First-principles data

crystal; symmetry; theory; computed energy band gap [eV]
Ti5Fe4Cu; P4/mmm; r2SCAN meta-GGA; 0.00